Calculated properties

We ran r2SCAN+rVV10 on Fr2LiYbCl6 [No. 225] and found that its main component V_zz of the EFG tensor at Fr is -0.20 ×10²¹ V/m², its electric field gradient asymmetry η at the francium nucleus is 0.00, its main component V_zz of the EFG tensor at Li is 0.00 ×10²¹ V/m², its main component V_zz of the EFG tensor at Cl is 5.46 ×10²¹ V/m², its electric field gradient asymmetry η at the chlorine nucleus is 0.13 and its magnitude of e²qQ/h at the Cl site is 10.8 MHz.

When TiTaNb2 [No. 123] is calculated with r2SCAN, the main component V_zz of the EFG tensor at Ti is 0.77 ×10²¹ V/m², the electric field gradient asymmetry η at the titanium nucleus is 0.00, the magnitude of e²qQ/h at the Ti site is 4.61 MHz, the maximum titanium nuclear quadrupole resonance (NQR) frequency is 0.988 MHz, the main component V_zz of the EFG tensor at Ta is -5.60 ×10²¹ V/m² and the electric field gradient asymmetry η at the tantalum nucleus is 0.00.

When Zr2Ru5InSi2 [No. 127] is calculated with r2SCAN, the main component V_zz of the EFG tensor at Zr is -4.47 ×10²¹ V/m², the electric field gradient asymmetry η at the zirconium nucleus is 0.22, the magnitude of e²qQ/h at the Zr site is 19.0 MHz, the maximum zirconium nuclear quadrupole resonance (NQR) frequency is 5.65 MHz, the main component V_zz of the EFG tensor at In is 5.43 ×10²¹ V/m² and the electric field gradient asymmetry η at the indium nucleus is 0.00.

When NaFeV2O7 [C2] is calculated with r2SCAN+U, the main component V_zz of the EFG tensor at Na is 1.59 ×10²¹ V/m², the electric field gradient asymmetry η at the sodium nucleus is 0.50, the magnitude of e²qQ/h at the Na site is 3.99 MHz, the maximum sodium nuclear quadrupole resonance (NQR) frequency is 2.08 MHz, the main component V_zz of the EFG tensor at Fe is -1.56 ×10²¹ V/m² and the electric field gradient asymmetry η at the iron nucleus is 0.20.

We ran r2SCAN on Co2Ni5Cu2 [No. 12] and found that its main component V_zz of the EFG tensor at Co is -1.75 ×10²¹ V/m², its electric field gradient asymmetry η at the cobalt nucleus is 0.15, its magnitude of e²qQ/h at the Co site is 17.7 MHz, its maximum cobalt nuclear quadrupole resonance (NQR) frequency is 3.79 MHz, its main component V_zz of the EFG tensor at Cu is -0.42 ×10²¹ V/m² and its electric field gradient asymmetry η at the copper nucleus is 0.89.

We ran r2SCAN on Nb2VFe5B2 [P4/mbm] and found that its main component V_zz of the EFG tensor at Nb is 3.03 ×10²¹ V/m², its electric field gradient asymmetry η at the niobium nucleus is 0.44, its magnitude of e²qQ/h at the Nb site is 23.4 MHz, its maximum niobium nuclear quadrupole resonance (NQR) frequency is 3.85 MHz, its main component V_zz of the EFG tensor at V is -1.14 ×10²¹ V/m² and its electric field gradient asymmetry η at the vanadium nucleus is 0.00.

We ran r2SCAN on Sc2WRu5Si2 [No. 127] and found that its main component V_zz of the EFG tensor at Sc is -1.61 ×10²¹ V/m², its electric field gradient asymmetry η at the scandium nucleus is 0.85, its magnitude of e²qQ/h at the Sc site is 8.56 MHz, its maximum scandium nuclear quadrupole resonance (NQR) frequency is 1.69 MHz, its main component V_zz of the EFG tensor at W is -0.04 ×10²¹ V/m² and its main component V_zz of the EFG tensor at Si is 0.10 ×10²¹ V/m².

We ran r2SCAN on Ir2CuGa2 [P4/mbm] and found that its main component V_zz of the EFG tensor at Cu is 0.84 ×10²¹ V/m², its electric field gradient asymmetry η at the copper nucleus is 0.00, its magnitude of e²qQ/h at the Cu site is 4.46 MHz, its maximum copper nuclear quadrupole resonance (NQR) frequency is 2.23 MHz, its main component V_zz of the EFG tensor at Ga is -6.07 ×10²¹ V/m² and its electric field gradient asymmetry η at the gallium nucleus is 0.75.

When Ba2SrZn3F12 [No. 166] is calculated with r2SCAN, the main component V_zz of the EFG tensor at Ba is -2.56 ×10²¹ V/m², the electric field gradient asymmetry η at the barium nucleus is 0.00, the magnitude of e²qQ/h at the Ba site is 14.6 MHz, the maximum barium nuclear quadrupole resonance (NQR) frequency is 7.31 MHz, the main component V_zz of the EFG tensor at Sr is 7.63 ×10²¹ V/m² and the electric field gradient asymmetry η at the strontium nucleus is 0.00.

We ran r2SCAN+rVV10 on Ag2MgBr4 [No. 121] and found that its main component V_zz of the EFG tensor at Ag is -2.10 ×10²¹ V/m², its electric field gradient asymmetry η at the silver nucleus is 0.00, its main component V_zz of the EFG tensor at Mg is 0.50 ×10²¹ V/m², its electric field gradient asymmetry η at the magnesium nucleus is 0.00, its magnitude of e²qQ/h at the Mg site is 2.42 MHz and its maximum magnesium nuclear quadrupole resonance (NQR) frequency is 0.726 MHz.

When LaIrSn2 [No. 63] is calculated with r2SCAN, the main component V_zz of the EFG tensor at La is 7.82 ×10²¹ V/m², the electric field gradient asymmetry η at the lanthanum nucleus is 0.21, the magnitude of e²qQ/h at the La site is 38.9 MHz and the maximum lanthanum nuclear quadrupole resonance (NQR) frequency is 8.31 MHz.

We ran r2SCAN on TiNb4Rh5 [No. 123] and found that its main component V_zz of the EFG tensor at Ti is 0.69 ×10²¹ V/m², its electric field gradient asymmetry η at the titanium nucleus is 0.00, its magnitude of e²qQ/h at the Ti site is 4.12 MHz and its maximum titanium nuclear quadrupole resonance (NQR) frequency is 0.882 MHz.

We ran r2SCAN+rVV10 on RbAmS4 [P4/nbm] and found that its main component V_zz of the EFG tensor at Rb is -4.85 ×10²¹ V/m², its electric field gradient asymmetry η at the rubidium nucleus is 0.00, its magnitude of e²qQ/h at the Rb site is 15.6 MHz, its maximum rubidium nuclear quadrupole resonance (NQR) frequency is 7.82 MHz, its main component V_zz of the EFG tensor at S is 24.4 ×10²¹ V/m² and its electric field gradient asymmetry η at the sulfur nucleus is 0.19.

When CaCo2GeP [No. 107] is calculated with r2SCAN, the main component V_zz of the EFG tensor at Ca is -1.25 ×10²¹ V/m², the electric field gradient asymmetry η at the calcium nucleus is 0.22, the magnitude of e²qQ/h at the Ca site is 1.23 MHz, the maximum calcium nuclear quadrupole resonance (NQR) frequency is 0.262 MHz, the main component V_zz of the EFG tensor at Co is -2.37 ×10²¹ V/m² and the electric field gradient asymmetry η at the cobalt nucleus is 0.46.

We ran r2SCAN on MnPd3Ga2 [No. 123] and found that its main component V_zz of the EFG tensor at Mn is -0.78 ×10²¹ V/m², its electric field gradient asymmetry η at the manganese nucleus is 0.00, its magnitude of e²qQ/h at the Mn site is 6.25 MHz, its maximum manganese nuclear quadrupole resonance (NQR) frequency is 1.88 MHz, its main component V_zz of the EFG tensor at Ga is -1.16 ×10²¹ V/m² and its electric field gradient asymmetry η at the gallium nucleus is 0.00.

We ran r2SCAN+rVV10 on Na2CaGeCl6 [No. 146] and found that its main component V_zz of the EFG tensor at Ca is 0.24 ×10²¹ V/m², its electric field gradient asymmetry η at the calcium nucleus is 0.00, its magnitude of e²qQ/h at the Ca site is 0.240 MHz, its maximum calcium nuclear quadrupole resonance (NQR) frequency is 0.051 MHz, its main component V_zz of the EFG tensor at Ge is 0.09 ×10²¹ V/m² and its electric field gradient asymmetry η at the germanium nucleus is 0.00.

When YSc5Mg6 [Immm] is calculated with r2SCAN, the main component V_zz of the EFG tensor at Y is -0.63 ×10²¹ V/m² and the electric field gradient asymmetry η at the yttrium nucleus is 0.40.

We ran r2SCAN on Ca2RhPdZn [No. 44] and found that its main component V_zz of the EFG tensor at Pd is -14.7 ×10²¹ V/m², its electric field gradient asymmetry η at the palladium nucleus is 0.65, its magnitude of e²qQ/h at the Pd site is 235 MHz, its maximum palladium nuclear quadrupole resonance (NQR) frequency is 65.8 MHz, its main component V_zz of the EFG tensor at Zn is 8.05 ×10²¹ V/m² and its electric field gradient asymmetry η at the zinc nucleus is 0.69.

We ran r2SCAN on Sc6Ge2AsSe3 [No. 12] and found that its main component V_zz of the EFG tensor at Ge is -0.38 ×10²¹ V/m², its electric field gradient asymmetry η at the germanium nucleus is 0.36, its magnitude of e²qQ/h at the Ge site is 1.80 MHz, its maximum germanium nuclear quadrupole resonance (NQR) frequency is 0.297 MHz, its main component V_zz of the EFG tensor at As is -0.46 ×10²¹ V/m² and its electric field gradient asymmetry η at the arsenic nucleus is 1.

We ran r2SCAN on Y2PdZn5 [Cmcm] and found that its main component V_zz of the EFG tensor at Pd is 11.5 ×10²¹ V/m², its electric field gradient asymmetry η at the palladium nucleus is 0.06, its magnitude of e²qQ/h at the Pd site is 183 MHz and its maximum palladium nuclear quadrupole resonance (NQR) frequency is 54.8 MHz.

When MnFeZn2 [No. 65] is calculated with r2SCAN, the main component V_zz of the EFG tensor at Mn is 3.83 ×10²¹ V/m², the electric field gradient asymmetry η at the manganese nucleus is 0.60, the magnitude of e²qQ/h at the Mn site is 30.6 MHz, the maximum manganese nuclear quadrupole resonance (NQR) frequency is 8.64 MHz, the main component V_zz of the EFG tensor at Fe is 5.56 ×10²¹ V/m² and the electric field gradient asymmetry η at the iron nucleus is 0.67.

When Sc3Hf2Al3 [Immm] is calculated with r2SCAN, the main component V_zz of the EFG tensor at Hf is -13.9 ×10²¹ V/m², the electric field gradient asymmetry η at the hafnium nucleus is 0.28, the magnitude of e²qQ/h at the Hf site is 1132 MHz and the maximum hafnium nuclear quadrupole resonance (NQR) frequency is 241 MHz.

When Ra2CmTaO6 [No. 225] is calculated with r2SCAN, the main component V_zz of the EFG tensor at Ra is -0.006 ×10²¹ V/m², the electric field gradient asymmetry η at the radium nucleus is 0.00, the main component V_zz of the EFG tensor at Ta is -0.007 ×10²¹ V/m², the electric field gradient asymmetry η at the tantalum nucleus is 0.00, the magnitude of e²qQ/h at the Ta site is 0.537 MHz and the maximum tantalum nuclear quadrupole resonance (NQR) frequency is 0.115 MHz.

When NbPS [No. 71] is calculated with r2SCAN, the main component V_zz of the EFG tensor at Nb is -6.45 ×10²¹ V/m², the electric field gradient asymmetry η at the niobium nucleus is 0.63, the magnitude of e²qQ/h at the Nb site is 49.9 MHz, the maximum niobium nuclear quadrupole resonance (NQR) frequency is 8.04 MHz, the main component V_zz of the EFG tensor at P is 7.71 ×10²¹ V/m² and the electric field gradient asymmetry η at the phosphorus nucleus is 0.07.

We ran r2SCAN+U on MgNiAl4O8 [No. 160] and found that its main component V_zz of the EFG tensor at Mg is -0.197 ×10²¹ V/m², its electric field gradient asymmetry η at the magnesium nucleus is 0.00, its magnitude of e²qQ/h at the Mg site is 0.946 MHz, its maximum magnesium nuclear quadrupole resonance (NQR) frequency is 0.284 MHz, its main component V_zz of the EFG tensor at Ni is -0.031 ×10²¹ V/m² and its electric field gradient asymmetry η at the nickel nucleus is 0.00.

We ran r2SCAN+rVV10 on C22H24Cl2N2O4 [P-1] and found that its main component V_zz of the EFG tensor at N is 2.77 ×10²¹ V/m², its electric field gradient asymmetry η at the nitrogen nucleus is 0.07, its magnitude of e²qQ/h at the N site is 1.37 MHz, its maximum nitrogen nuclear quadrupole resonance (NQR) frequency is 1.05 MHz, its main component V_zz of the EFG tensor at Cl is 34.4 ×10²¹ V/m² and its electric field gradient asymmetry η at the chlorine nucleus is 0.14.

When HfMo3Mn8 [P3m1] is calculated with r2SCAN, the main component V_zz of the EFG tensor at Hf is -7.40 ×10²¹ V/m², the electric field gradient asymmetry η at the hafnium nucleus is 0.93, the magnitude of e²qQ/h at the Hf site is 603 MHz and the maximum hafnium nuclear quadrupole resonance (NQR) frequency is 117 MHz.

We ran r2SCAN on Ag2AuGa2 [No. 15] and found that its main component V_zz of the EFG tensor at Ag is 4.78 ×10²¹ V/m², its electric field gradient asymmetry η at the silver nucleus is 0.47, its main component V_zz of the EFG tensor at Ga is 8.01 ×10²¹ V/m², its electric field gradient asymmetry η at the gallium nucleus is 0.85, its magnitude of e²qQ/h at the Ga site is 33.1 MHz and its maximum gallium nuclear quadrupole resonance (NQR) frequency is 18.4 MHz.

We ran r2SCAN+rVV10 on C15H8N2OS [P21] and found that its main component V_zz of the EFG tensor at O is -17.8 ×10²¹ V/m², its electric field gradient asymmetry η at the oxygen nucleus is 0.24, its magnitude of e²qQ/h at the O site is 11.0 MHz, its maximum oxygen nuclear quadrupole resonance (NQR) frequency is 3.27 MHz, its main component V_zz of the EFG tensor at S is 15.5 ×10²¹ V/m² and its electric field gradient asymmetry η at the sulfur nucleus is 0.63.

When PdPt2Sn4 [No. 12] is calculated with r2SCAN, the main component V_zz of the EFG tensor at Pd is -6.05 ×10²¹ V/m², the electric field gradient asymmetry η at the palladium nucleus is 0.71, the magnitude of e²qQ/h at the Pd site is 96.5 MHz and the maximum palladium nuclear quadrupole resonance (NQR) frequency is 26.8 MHz.

When BaMgPd2 [No. 166] is calculated with r2SCAN, the main component V_zz of the EFG tensor at Ba is -12.7 ×10²¹ V/m², the electric field gradient asymmetry η at the barium nucleus is 0.00, the magnitude of e²qQ/h at the Ba site is 72.5 MHz, the maximum barium nuclear quadrupole resonance (NQR) frequency is 36.2 MHz, the main component V_zz of the EFG tensor at Mg is 2.65 ×10²¹ V/m² and the electric field gradient asymmetry η at the magnesium nucleus is 0.00.

We ran r2SCAN on RbCa2NpO6 [No. 146] and found that its main component V_zz of the EFG tensor at Rb is 6.21 ×10²¹ V/m², its electric field gradient asymmetry η at the rubidium nucleus is 0.00, its magnitude of e²qQ/h at the Rb site is 20.0 MHz, its maximum rubidium nuclear quadrupole resonance (NQR) frequency is 10.0 MHz, its main component V_zz of the EFG tensor at Np is 7.71 ×10²¹ V/m² and its electric field gradient asymmetry η at the neptunium nucleus is 0.00.